PBEsol+DMFT at 600 K predicts that Co2PtS3 (P42/mmc) (double counting: following, kelvin: 600) has a magnetic ions' share of the states at the poorer edge of the gap by DMFT, taken as 0 if there is no gap or a wide band sets it of 50 %.